Calculated properties

Task: estimate the r²SCAN+rVV10 result for Ac4NiRhBr2 (P2/m).
Answer: N(EF) with SOC 0.51 per eV per atom

Q: What does DFT-r2SCAN give for Hf3C2N (P-3m1)?
A: The N(EF) with SOC is 0.15 per eV per atom and the cohesive energy with SOC is 7.77 eV atom⁻¹.

Task: estimate the DFT-r2SCAN result for Pd3PtSn (Pnma).
Answer: N(EF) with SOC 0.39 per eV per atom

Task: estimate the DFT-r2SCAN result for Pd4PtSn3Sr2 (P-4m2).
Answer: N(EF) with SOC 0.54 per eV per atom

Task: estimate the DFT-r2SCAN result for FeGaHf (Amm2).
Answer: N(EF) with SOC 0.57 per eV per atom

Task: estimate the DFT-r2SCAN result for CLa6Pt2 (P2_1/c).
Answer: N(EF) with SOC 0.96 per eV per atom and cohesive energy with SOC 5.22 eV atom⁻¹

Q: What does DFT-r2SCAN give for RuPtGaAl (Pmmm)?
A: The N(EF) with SOC is 0.18 per eV per atom.

Task: estimate the DFT-r2SCAN result for La6Pd2Au (Immm).
Answer: N(EF) with SOC 0.94 per eV per atom

Task: estimate the DFT-r2SCAN result for CSc8Se3Te4 (R-3m).
Answer: N(EF) with SOC 0.40 per eV per atom

Task: estimate the DFT-r2SCAN result for Sb3Sc4 (C2/m).
Answer: N(EF) with SOC 0.59 per eV per atom

Q: What does DFT-r2SCAN give for B4Ir5 (P6_3/mmc)?
A: The N(EF) with SOC is 0.36 per eV per atom and the cohesive energy with SOC is 6.49 eV atom⁻¹.

Q: What does DFT-r2SCAN give for Pt2SiTb (Pnma)?
A: The N(EF) with SOC is 0.37 per eV per atom.